NbCo3 (P63/mmc) was studied in r²SCAN, where its theoretical band gap Eg equals 0.0 eV.

Within r²SCAN, Nb2RhSi2 (C2/m) is found to have a theoretical band gap Eg of 0.0 eV.

Within HSE06, SnGe3C2 (P3m1) is found to have a theoretical band gap Eg of 0.0 eV.

The random-alloy phase of Co0.5Mg0.5CrO4 (Cmcm) was studied in HSE06, where its theoretical band gap Eg equals 2.8 eV.

Within HSE06, Fe3SnGe2 (P6/mmm) is found to have a theoretical band gap Eg of 0.0 eV.

CePu2O6 (P-3m1) was studied in HSE06, where its theoretical band gap Eg equals 2.1 eV.

CoAl3 (P6_3/mmc) (+2.25% uniaxial deformation along [0001]) was studied in PBEsol, where its theoretical band gap Eg equals 0.0 eV.

In2AlNSb2 (F222) was studied in HSE06, where its theoretical band gap Eg equals 0.0 eV.

TiNb5Ge2 (Amm2) was studied in HSE06, where its theoretical band gap Eg equals 0.0 eV.

Within HSE06, Ta5Ru (Cmmm) (under +1.5% shear between [010] and [100]) is found to have a theoretical band gap Eg of 0.0 eV.

Within r²SCAN, ScPdB4 (Pbam) is found to have a theoretical band gap Eg of 0.0 eV.

Within r²SCAN, La3Ni3Cu (Cmcm) is found to have a theoretical band gap Eg of 0.0 eV.

Within MS-B86bl, MoFe3Si2 (P4/mmm) (+0.8% uniaxial deformation along [001]) is found to have a theoretical band gap Eg of 0.0 eV.

Within HSE06, C12H10Br4Hg2N4 (P-1) is found to have a theoretical band gap Eg of 2.8 eV.

Within r²SCAN+rVV10, MgGe2Te3 (Immm) is found to have a theoretical band gap Eg of 0.3 eV.

Within r²SCAN+rVV10, Rb2PtBr2Cl4 (I4/mmm) is found to have a theoretical band gap Eg of 1.6 eV.